Simulation summary

rock-salt NaBr [Fm-3m] | PBE | cell volume V 219.9 Å³ | number of formula units Z 4
Mg3S3Se2Zn2 [Cm] | PET-OMat-S (machine-learned potential) | volume of the unit cell (20 atoms) 466.5 Å³
CaSnO3 [Pnma] | rev-vdW-DF2 | conventional cell volume (Z = 4) 250.8 Å³
AlGaIn2Sb4 [Cm] | PBE | unit-cell volume 531.1 Å³ | number of formula units Z 2
In5NP2Sb2 [R3m] | PET-OMat-S (machine-learned potential) | volume of the conventional unit cell (hexagonal axes, 30 atoms) 837.7 Å³
NbP6Ta5 [P-6] | PBE | unit cell volume 218.4 Å³ | number of formula units Z 1
CuTi [Cmmm] | PET-OMat-S (machine-learned potential) | cell volume V 114.8 Å³ | number of formula units Z 4 | volume per atom 14.34 Å³
C7H11NOS [P-1] | r2SCAN+rVV10 | cell volume 351.1 Å³ | number of atoms in the cell 42
Ba2PdS [R-3m] | rMS-RPBEl | unit cell volume (hexagonal axes, Z = 3) 418.5 Å³ | volume per atom 34.87 Å³
Al2As2Ga2PSb [P2] | SevenNet-l3i5 (machine-learned potential) | cell volume V 195.6 Å³ | number of formula units Z 1
C6H18AsO6P3S6 [P-1] | r2SCAN+rVV10 | cell volume V (80 atoms) 991.2 Å³
HfO8Sn3 [C222] | PBEsol | cell volume V (24 atoms) 332.1 Å³
CaS3SeSr [Aem2] | PBEsol | unit cell volume (24 atoms) 540.4 Å³
As4CdGePbZn [I-4] | PBEsol | volume of the unit cell (16 atoms) 412.7 Å³
Al3In3NP5 [P3m1] | r2SCANh | cell volume V 254.1 Å³ | number of atoms in the cell 12 | volume per atom 21.18 Å³
Ga3Sc5 [P63/mcm] | HSE06+D3 | unit cell volume (16 atoms) 319.4 Å³
La2Ni2Zn [C2/m] | optB88-vdW | unit-cell volume (Z = 2) 206.6 Å³
BaZn2Sb2 [Pnma] | PBEsol | cell volume (Z = 4) 535.0 Å³ | volume per atom 26.75 Å³
Cs2CuNi3F12 [R-3m] | r2SCAN+U | volume of the conventional unit cell (hexagonal axes, 54 atoms) 790.0 Å³
BaGaSnZn2 [I4mm] | r2SCAN+SOC | unit-cell volume 237.6 Å³ | number of atoms in the cell 10
K2Ni3S4 [Fddd] | r2SCAN | conventional cell volume (72 atoms) 1501 Å³
Al7C7Y3 [P-3] | r2SCAN | unit cell volume (Z = 2) 443.0 Å³
As3Ga4P [Pmm2] | PBEsol | unit cell volume 175.9 Å³ | number of formula units Z 1
Sr3PbS4 [P4/mmm] | PBEsol | cell volume V 211.2 Å³ | number of formula units Z 1